First-principles data

* orthorhombic Ac1 Ce1 O6 Sc2 (space group Pmc2_1, no. 26): r2SCAN+U unit-cell volume 271.0 Å³, number of atoms in the cell 20
* monoclinic C3 Ge4 Sn3 (space group Cm, no. 8): GGA-PBEsol unit-cell volume 375.3 Å³, number of formula units Z 2, volume per atom 18.76 Å³
* monoclinic In2 Se7 Y4 (space group P2_1/m, no. 11): r2SCAN+rVV10 unit-cell volume 730.6 Å³, number of atoms in the cell 26
* hexagonal S4 Sn1 V1 (space group P-6m2, no. 187): PBE+D3(BJ) unit-cell volume 113.4 Å³, number of atoms in the cell 6
* orthorhombic Co2 La1 N1 Sb1 (space group Cmcm, no. 63): r²SCAN unit-cell volume 325.4 Å³, number of atoms in the cell 20
* trigonal Ba1 Mn1 Se6 Sr1 Ti1 (space group P3m1, no. 156): PET-OMat-S (machine-learned potential) unit-cell volume 252.9 Å³, number of atoms in the cell 10
* trigonal C3 Ge2 Pb5 (space group P3m1, no. 156): SevenNet-l3i5 (machine-learned potential) unit-cell volume 240.4 Å³, number of atoms in the cell 10, volume per atom 24.04 Å³
* rhombohedral Na1 Te2 Yb1 (space group R-3m, no. 166): r²SCAN unit-cell volume (hexagonal axes) 368.5 Å³, number of atoms in the cell 12
* tetragonal Ba2 Fe3 Nd1 O8 (space group P4/mmm, no. 123): PBE+U unit-cell volume 191.7 Å³, number of formula units Z 1
* Al8P3As4Sb (space group Pm): GFN1-xTB (tight binding) unit-cell volume 349.9 Å³, number of formula units Z 1
* tetragonal Ir3 Ni1 (space group P4/mmm, no. 123): PET-OMat-S (machine-learned potential) unit-cell volume 54.52 Å³, number of atoms in the cell 4, volume per atom 13.63 Å³
* La2MnFeO6 (space group Fm-3m): PET-OMat-S (machine-learned potential) unit-cell volume (Z = 4) 484.3 Å³
* trigonal Ga1 In1 N3 Sc1 (space group P3m1, no. 156): GGA-PBE unit-cell volume (6 atoms) 69.41 Å³
* rhombohedral Ca2 Cu3 Si1 (space group R-3m, no. 166): GGA-PBEsol unit-cell volume (hexagonal axes) 298.0 Å³, number of formula units Z 3
* orthorhombic Bi1 Ga1 In1 P1 (space group Pmm2, no. 25): GGA-PBE unit-cell volume 118.7 Å³, number of formula units Z 1, volume per atom 29.67 Å³
* BaSr2MgSb2O (space group I4mm): GGA-PBEsol unit-cell volume 406.9 Å³, number of atoms in the cell 14, volume per atom 29.07 Å³
* monoclinic Cl4 Cs1 In1 Rb2 (space group P2/m, no. 10): GGA-PBEsol unit-cell volume (8 atoms) 283.6 Å³, volume per atom 35.44 Å³
* tetragonal Al1 As3 In2 (space group I-4m2, no. 119): revTPSS unit-cell volume 318.3 Å³, number of atoms in the cell 12, volume per atom 26.53 Å³
* tetragonal Cl1 Ni1 P1 Zn1 (space group I-4m2, no. 119): PET-OMAD-S (machine-learned potential) unit-cell volume (Z = 4) 258.1 Å³, volume per atom 16.13 Å³
* trigonal As1 N1 Pb1 Zr1 (space group P3m1, no. 156): rev-vdW-DF2 unit-cell volume (Z = 1) 89.45 Å³
* orthorhombic Ge2 Ir1 (space group Pnnm, no. 58): HSE12s unit-cell volume 101.1 Å³, number of formula units Z 2
* rhombohedral Al1 B1 Pt6 Sr2 (space group R-3m, no. 166): r²SCAN unit-cell volume (hexagonal axes, Z = 3) 554.4 Å³, volume per atom 18.48 Å³
* CsBeUN3 (space group P21/m): r²SCAN unit-cell volume 209.3 Å³, number of atoms in the cell 12
* Sc6Ga2O (space group Fm-3m): SCAN+rVV10 unit-cell volume 663.3 Å³, number of atoms in the cell 36